EuCo$_{2}$Al$_{9}$ in P6/mmm was studied in r²SCAN, where its C$_{11}$ equals 173 GPa, its C$_{12}$ equals 62.0 GPa, its C$_{13}$ equals 46.6 GPa, its C$_{33}$ equals 175 GPa and its C$_{44}$ equals 78.1 GPa.
Within r2SCAN+rVV10, KBaPSe$_{4}$ in Pnma is found to have a C$_{44}$ of 13.8 GPa, a C$_{55}$ of 10.9 GPa and a C$_{66}$ of 4.3 GPa.
Within r²SCAN, ordered CaTiGe$_{0.25}$Si$_{0.75}$O$_{5}$ in P1 is found to have a C$_{11}$ of 199 GPa, a C$_{12}$ of 65.9 GPa, a C$_{13}$ of 79.5 GPa, a C$_{22}$ of 233 GPa, a C$_{23}$ of 85.8 GPa and a C$_{33}$ of 315 GPa.
Ti$_{2}$Pd$_{9}$Sn in P4/mmm was studied in r²SCAN, where its C$_{11}$ equals 269 GPa, its C$_{12}$ equals 147 GPa, its C$_{13}$ equals 144 GPa, its C$_{33}$ equals 263 GPa, its C$_{44}$ equals 97.5 GPa and its C$_{66}$ equals 106 GPa.
Within r2SCAN+rVV10, Y6NiTe2 in P-62m is found to have a C$_{11}$ of 105 GPa, a C$_{12}$ of 45.9 GPa, a C$_{13}$ of 39.7 GPa, a C$_{33}$ of 110 GPa and a C$_{44}$ of 49.6 GPa.
B2 DyZn was studied in r²SCAN, where its C$_{11}$ equals 95.0 GPa, its C$_{12}$ equals 50.7 GPa and its C$_{44}$ equals 45.6 GPa.
Within r²SCAN, LaCoNiSi2 in I-4m2 is found to have a C$_{11}$ of 242 GPa, a C$_{12}$ of 59.5 GPa, a C$_{13}$ of 82.7 GPa, a C$_{33}$ of 166 GPa, a C$_{44}$ of 98.4 GPa and a C$_{66}$ of 81.5 GPa.
Within r²SCAN, Y$_{4}$Ir$_{2}$In$_{5}$ in P2/m is found to have a C$_{46}$ of 6.3 GPa.